Task: estimate the MVS result for the (010) face of monoclinic ZrCu2Rb2S4 (space group #12) (7.6 Å film).
Answer: calculated smallest valence-to-conduction band gap at the same k-point 1.935 eV

Q: What does r2SCAN meta-GGA give for rhombohedral CdSiBr6 (space group #148)?
A: The electron effective mass m* is 0.35 m_0.

Q: What does r2SCAN+rVV10 give for Cd2GeTe2Se (space group R3m)?
A: The V/N is 30 A^3/atom.

Q: What does r2SCAN+rVV10 give for rhombohedral C12H18S6 (space group #148)?
A: The E_above_hull is 102 meV atom⁻¹, the crystal binding energy relative to isolated atoms is 4.31 eV per atom and the ρ is 1.58 g/cm³.

Q: What does r2SCAN meta-GGA give for orthorhombic Au4LaCa (space group #44)?
A: The C11 is 123 GPa, the C12 is 45.3 GPa, the C13 is 116 GPa, the C22 is 89.6 GPa, the C23 is 50.3 GPa and the C33 is 123 GPa.

Q: What does DFT (PBEsol) give for neutral Ir_{B} in orthorhombic Ir3B2 (space group #43) (30-atom cell)?
A: The DOS within ~0.4 eV of E_F is 0.572 states/eV per atom.

Task: estimate the HSE06 + spin-orbit coupling result for conduction electrons in monoclinic Bi3LaS6 (space group #11).
Answer: maximum power factor per unit relaxation time (PF/τ) at 300 K 5.3 ×10¹⁰ W/(m K² s), maximum power factor per unit relaxation time (PF/τ) at 600 K 9.6 ×10¹⁰ W/(m K² s) and maximum power factor per unit relaxation time (PF/τ) at 900 K 12 ×10¹⁰ W/(m K² s)

Q: What does r2SCAN meta-GGA give for tetragonal RuV5Si2 (space group #115)?
A: The ħω_p is 3.0 eV, the rms electron speed at E_F is 0.30 ×10⁶ m/s, the total density of states at E_F (spin up + spin down) is 0.48 per eV per atom, the electron–phonon coupling constant λ is 0.41, the λ_tr is 0.43 and the energy below which phonons contribute 50% of the transport coupling constant λ_tr is 31 meV.

Q: What does r2SCAN meta-GGA give for cubic ordered Cs0.875Na0.125Si (space group #205)?
A: The E_above_hull is 0.0 meV atom⁻¹, the crystal binding energy relative to isolated atoms is 2.87 eV per atom and the ρ is 3.14 g/cm³.

Q: What does HSE03 give for Bi_{Sc} in cubic Zr3ScO (space group #221) (1 in 8)?
A: The DOS within ~0.4 eV of E_F is 0.757 states/eV per atom.

Task: estimate the r2SCAN+rVV10 result for Ge5As2Te8 (space group C2/m).
Answer: ΔE_f 0.0 eV per atom

Task: estimate the r2SCAN meta-GGA result for orthorhombic Ta2ScC3 (space group #71).
Answer: ratio of the two largest principal plasma energies (smaller/larger) 1, solar absorptivity of a planar surface 50 %, luminous transmittance in daylight (10 nm film) 42 %, quasi-static Q_LSPR (−ε_1/ε_2) at 633 nm 0.00, spectral reflectance at 633 nm 30 % and difference in %R between polarizations (λ = 633 nm) 4 points

Q: What does r2SCAN+rVV10 with HSE06 band edges give for Si on Al's site in AgAlTeSe (space group I212121) (in the growth that favours it most)?
A: The formation energy for E_F in the middle of the band gap is 0.63 eV.

Task: estimate the HSE06 hybrid DFT result for rhombohedral Ge5Te6 (space group #166).
Answer: calculated E_g 0.0 eV

Q: What does r2SCAN+rVV10 give for C10H16N2S4 (space group P-1)?
A: The C44 is 2.7 GPa, the C55 is 4.3 GPa, the C66 is 9.4 GPa, the C14 is 2.5 GPa, the C15 is -1.6 GPa and the C16 is -2.6 GPa.

Task: estimate the r2SCAN+rVV10 shifted to the HSE06 gap result for triclinic TlHS4 (space group #2).
Answer: calculated optical absorption onset relative to E_g 0.27 eV, optical absorption edge at 10 μm⁻¹ (direct transitions only) 2.90 eV, linear absorption coefficient (direct transitions, 589 nm) 0.00 per μm and ideal solar cell efficiency for a 0.5 μm thick absorber with direct absorption only 7.5 %